compound	space group	method	result
GaAl2BP4	P3m1	PET-MAD-S 1.6 (machine-learned potential)	cell volume 146.0 Å³; number of atoms in the cell 8
tetragonal MgHgZn2Se4	#115	PBEsol	cell volume 198.5 Å³; number of formula units Z 1
orthorhombic TiWSi4	#38	PET-OMat-S (machine-learned potential)	cell volume (Z = 2) 170.1 Å³
CaVO3	Cmcm	MACE-MPA-0 (machine-learned potential)	cell volume 351.0 Å³; number of atoms in the cell 20; volume per atom 17.55 Å³
cubic Co2AlSi	#225	MACE-MPA-0 (machine-learned potential)	cell volume 173.4 Å³; number of atoms in the cell 16
tetragonal Mg2CoSe3	#129	r2SCAN+rVV10	cell volume (12 atoms) 239.8 Å³
cubic AgCuPdSb	#216	r2SCAN	cell volume (Z = 4) 268.9 Å³
orthorhombic Y4Sb3S	#25	PBEsol	cell volume 220.1 Å³; number of atoms in the cell 8
SrSn3S4	R3	r2SCANh	cell volume (hexagonal axes) 660.2 Å³; number of formula units Z 3
orthorhombic Ir8AgPtCu2	#44	PBEsol	cell volume 335.6 Å³; number of formula units Z 2
rhombohedral V6CoNi6	#166	PBE	cell volume (hexagonal axes) 467.2 Å³; number of formula units Z 3
orthorhombic OsGa2	#70	r2SCAN	cell volume (Z = 8) 339.1 Å³
triclinic CsI3Br3	#1	r2SCAN+rVV10	cell volume 579.5 Å³; number of formula units Z 2
ZrAuGa	C2/m	r2SCAN+D3(BJ)-ATM	cell volume (12 atoms) 217.4 Å³; volume per atom 18.12 Å³
Chevrel-phase Mo3S4	-	r2SCAN	cell volume (hexagonal axes) 810.6 Å³; number of atoms in the cell 42
orthorhombic Mo2Ir3Au3	#59	MACE-MPA-0 (machine-learned potential)	cell volume 254.2 Å³; number of atoms in the cell 16
monoclinic Co3(BO3)2	#5	r2SCAN+U	cell volume (22 atoms) 225.5 Å³; volume per atom 10.25 Å³
tetragonal RbHS	#87	PBEsol	cell volume (24 atoms) 520.6 Å³
trigonal TaNb2SiC4	#156	HSE06	cell volume (8 atoms) 104.5 Å³
orthorhombic Pb4SeS2Te	#65	HSE06	cell volume (16 atoms) 470.4 Å³
hexagonal Hf3Te4	#176	r2SCAN+rVV10	cell volume 402.5 Å³; number of atoms in the cell 14
cubic ZrAl3	-	PBE	cell volume (Z = 1) 69.14 Å³; volume per atom 17.29 Å³
zinc blende CdS	-	AM05	cell volume 200.8 Å³; number of formula units Z 4; volume per atom 25.10 Å³
monoclinic K2CeInCl8	#10	r2SCAN+U	cell volume 382.7 Å³; number of atoms in the cell 12; volume per atom 31.89 Å³
BaBi2B2O7	R32	r2SCAN	cell volume (hexagonal axes) 522.1 Å³; number of formula units Z 3
orthorhombic CaAl2SiS6	#64	r2SCAN	cell volume 1830 Å³; number of formula units Z 8; volume per atom 22.88 Å³
ZrV6Mn2	C2/m	r2SCAN	cell volume (Z = 2) 242.8 Å³
tetragonal Hf2MoSi2	#127	HISS	cell volume (Z = 2) 164.3 Å³
HfS2	Pnma	HISS	cell volume 212.4 Å³; number of atoms in the cell 12
tetragonal TiNbCN	#109	SevenNet-0 (machine-learned potential)	cell volume (Z = 4) 169.6 Å³
NaBiTe2	R-3m	r2SCAN	cell volume (hexagonal axes) 396.1 Å³; number of atoms in the cell 12
Sn4AsF4Cl	Cm	vdW-DF2	cell volume (20 atoms) 503.3 Å³; volume per atom 25.16 Å³